Computed values

According to r2SCAN+rVV10, tetragonal BaMgRuP (No. 129) has a calculated electronic band gap of 0.00 eV.

According to r²SCAN, tetragonal RbPb2Ta3O10 (No. 123) has an electron effective mass of 0.46 m₀.

At the r²SCAN level, Cr3Rh2Ir3 (Immm) shows a volume-normalized absorption cross section of a small nanosphere in water (400–700 nm) of 7.7 μm²/μm³ and a volume-normalized absorption cross section of a small nanosphere in water (700–1350 nm) of 3.0 μm²/μm³.

According to r²SCAN, ZnGa2GeN4 (I-42m) has a lowest optical-branch frequency at the BZ center (negative for an imaginary mode) of 180.9 cm^-1, an average high-frequency dielectric constant of 5.565, a static refractive index n(0) averaged over directions of 2.359 and a Δn (ne − no) of 0.006.

At the GLLB-SC level, R-Nb2O5 (uniaxial [001] strain of +2.4%, laterally clamped) (remark: doubtful) shows a harmonic mean of the directional hole effective masses of 2.778 m₀.

According to r²SCAN, double perovskite Sr2LuBiO6 has a bulk elastic modulus of 135 GPa.

According to HSE, tetragonal CaCe(PO4)2 (No. 119) has a calculated electronic band gap of 3.05 eV.

At the r²SCAN level, Ni7SiAs2P2 (I4/mmm) shows a bare intraband plasma frequency ħω_p of 4.35 eV, a lowest of the three principal unscreened plasma energies of 1.15 eV, a position of the lowest plasmon resonance of 19.99 eV, a quasi-static Q_LSPR (−ε1/ε2) at 633 nm of 0.42, a fraction of incident sunlight absorbed by an opaque specimen of 34 % and a T_lum (film thickness 10 nm) of 19 %.

At the r2SCAN+rVV10 with HSE06 band edges level, a H_i center in tetragonal GaAlSb2 (No. 122) (Δμ at the growth limit of lowest defect ΔHf) shows an energy of formation for net charge +1 with the electron chemical potential at the VBM of 1.53 eV and an energy of formation for net charge -1 with the electron chemical potential at the VBM of 2.29 eV.

At the r²SCAN level, Ti2Ni9In (P4/mmm) shows an ε2 at 3 eV excluding the intraband (Drude) term of 17 and an ε2 at 5 eV excluding the intraband (Drude) term of 7.0.

According to r²SCAN, tetragonal CrPt6Ag (No. 123) has a shortest Cr–Pt bond length of 2.73 angstrom, a smallest platinum–platinum separation d_min of 2.73 angstrom and a shortest Pt–Ag bond length of 2.78 angstrom.

According to LDA, Nb substituting for Mo (site 2 of 2) in TiMoC (R3m) (1 in 8) has an electronic DOS in a window of about ±0.4 eV centered on the Fermi energy of 0.793 states/eV per atom.

At the r²SCAN level, orthorhombic CeMnH5 (No. 63) shows a spin polarisation P(EF) of 100 %.

At the r2SCAN+rVV10 level, hexagonal Mo2Te3Se (No. 187) shows a ΔE_hull of 23 meV/atom, a cohesive energy per atom of 4.10 eV/atom, a ρ of 7.44 g/cm3 and a formation enthalpy with spin-orbit coupling of -0.387 eV/atom.

According to r²SCAN, hexagonal Y5MgAl3 (No. 193) has a principal EFG component Vzz at the Mg site of -0.61 ×10²¹ V/m², a quadrupole asymmetry parameter for magnesium of 0.00, a Mg quadrupolar coupling constant CQ (absolute value) of 2.94 MHz, a highest ν_NQR(Mg) of 0.881 MHz, a principal EFG component Vzz at the Al site of -1.21 ×10²¹ V/m² and a quadrupole asymmetry parameter for aluminum of 0.37.

At the PET-MAD-S 1.6 (machine-learned potential) level, orthorhombic CdHg3ZnSe5 (No. 44) shows a shear modulus (VRH average) of 16.37 GPa, an isotropic Young's modulus in the Voigt–Reuss–Hill (VRH) scheme of 44.21 GPa, a Poisson's ratio (Voigt–Reuss–Hill average) of 0.351, a polycrystalline longitudinal sound velocity of 3.199 km/s, an aggregate shear-wave velocity VS of 1.534 km/s and a Debye temperature derived from elastic moduli of 169.0 K.

According to r²SCAN, rock-salt YP (remark: without LO-TO splitting) has a highest phonon wavenumber at q = 0 (without LO–TO splitting) of 237 cm^-1.

According to r²SCAN, orthorhombic Ta3Nb2B6 (No. 65) (remark: metallic, and in good metals electrons carry most of the heat) has a ratio of bulk modulus to shear modulus of 1.32, a P-wave velocity VP of 7.28 km/s, a transverse wave speed cT of 4.47 km/s, a mean sound speed of 4.93 km/s, a θD of 667 K and a minimal lattice thermal conductivity (k_min) of 1.9 W m⁻¹ K⁻¹.

At the HSE level, monoclinic Rb2AgTlI4 (No. 10) shows a lowest optical-branch frequency at the BZ center (negative for an imaginary mode) of -38.55 cm^-1.

At the fully quasi-harmonic phonons in HSE06 (with r2SCAN's k-mesh correction) level, rock-salt SrO (Fm-3m) shows a directionally averaged coefficient of linear thermal expansion at room temperature from HSE06 within the full quasiharmonic approximation of 14.0 ppm/°C. Experimentally, it has a linear thermal expansion coefficient of 13.5 10⁻⁶/K (cubic, 293 to 923 K).

At the r²SCAN level, orthorhombic CuInO(PO4) (No. 62) (at T = 300 K) shows a phonon frequency below which 50% of the heat is carried of 52 cm^-1 and a phonon frequency below which 90% of the heat is carried of 143 cm^-1.

According to r²SCAN, cubic Zn4P6ON12 (No. 217) (at T = 300 K) has a monoisotopic lattice thermal conductivity of 30 W m⁻¹ K⁻¹, a CV/V of 2.18 MJ/(m³ K), an anharmonic phonon line width in % of frequency (heat-capacity-weighted average) of 0.99 and a 3rd-order/2nd-order force ratio in percent for thermal displacements with classical statistics of 11.

At the r2SCAN+rVV10 with dielectric-dependent hybrid r2SCAN band edges level, I-42d CdSnP2(110) on a F-43m CuI(110) substrate (remark: not checked against measurements) shows a valence-band edge of CdSnP2 above that of CuI of 0.01 eV and a conduction-band edge of CdSnP2 above that of CuI of -1.64 eV.

At the r²SCAN level, monoclinic MgCd2RuO6 (No. 14) shows an electronic density of states at the Fermi level N(EF) of 0.38 per eV per atom.